Calculated properties

DFT-PBE run on B31 nickel monosilicide finished: cell volume V (8 atoms) = 97.82 Å³
DFT-PBEsol run on Li2TaBiO6 (space group R3) finished: cell volume V (hexagonal axes) = 330.5 Å³, number of formula units Z = 3
DFT (r2SCAN) run on In4GeSb2S (space group I-42m) finished: volume of the conventional unit cell (Z = 2) = 504.0 Å³
DFT-PBEsol run on BaHN (space group Pnma) finished: unit cell volume = 205.3 Å³, number of atoms in the cell = 12
MACE-MPA-0 (machine-learned potential) run on AlGaP2Te4Se4 (space group P1) finished: volume of the unit cell = 377.3 Å³, number of formula units Z = 1
rev-vdW-DF2 run on Pd2SiS4 (space group P4/nmm) finished: volume of the unit cell = 286.6 Å³, number of atoms in the cell = 14
DFT-PBEsol run on ZrTiO4 (zirconium titanate) (space group C2/m) finished: cell volume V = 317.5 Å³, number of atoms in the cell = 24
PET-OMat-S (machine-learned potential) run on wurtzite indium monophosphide (space group P63mc) finished: cell volume = 105.8 Å³, number of formula units Z = 2, volume per atom = 26.45 Å³
PET-MAD-S 1.6 (machine-learned potential) run on Zn2SnGeN4 (space group Pc) finished: unit cell volume = 198.1 Å³, number of formula units Z = 2, volume per atom = 12.38 Å³
DFT (LDA) run on rock-salt gallium monophosphide (space group Fm-3m) finished: cell volume V (8 atoms) = 130.8 Å³, volume per atom = 16.35 Å³
PET-MAD-S 1.6 (machine-learned potential) run on MgPt3N3F3 (space group Pm) finished: cell volume V = 135.1 Å³, number of atoms in the cell = 10
hybrid DFT (HSE06) run on Ti6HfAl (space group P-6m2) finished: unit cell volume = 141.3 Å³, number of atoms in the cell = 8
r2SCAN+D3(BJ) run on Nb2WHfO8 (space group Cmmm) finished: cell volume = 283.5 Å³, number of atoms in the cell = 24
DFT-PBE run on HfZrH4 (space group C2/m) finished: unit cell volume = 107.3 Å³, number of formula units Z = 2
DFT (r2SCAN) run on Pd10SeS7 (space group P1) finished: unit cell volume = 307.4 Å³, number of formula units Z = 1
DFT-PBEsol run on TlCdSbBr6 (space group P312) finished: conventional cell volume (Z = 1) = 313.6 Å³
DFT (r2SCAN) run on Ag2Cl2F (space group Cc) finished: cell volume V (Z = 4) = 403.2 Å³, volume per atom = 20.16 Å³
DFT (r2SCAN) run on CsAlSi (space group P4/nmm) finished: conventional cell volume = 175.1 Å³, number of formula units Z = 2
PET-OMat-S (machine-learned potential) run on half-Heusler ScNiSb (space group F-43m) finished: volume of the unit cell = 227.4 Å³, number of atoms in the cell = 12
MACE-MPA-0 (machine-learned potential) run on La2CrCoO6 (space group R-3) finished: unit cell volume (hexagonal axes) = 363.8 Å³, number of atoms in the cell = 30
DFT (r2SCAN) run on CdMg2N2 (space group P-3m1) finished: cell volume V (Z = 1) = 63.13 Å³
rVV10 run on C3H6N8 (space group P-1) finished: unit cell volume = 287.7 Å³, number of formula units Z = 2
DFT (r2SCAN) run on TaSiB (space group Cmcm) finished: unit cell volume = 139.1 Å³, number of formula units Z = 4, volume per atom = 11.59 Å³
PET-OMat-S (machine-learned potential) run on Sn3Ge5S2Se4Te2 (space group I4mm) finished: volume of the unit cell = 846.3 Å³, number of formula units Z = 2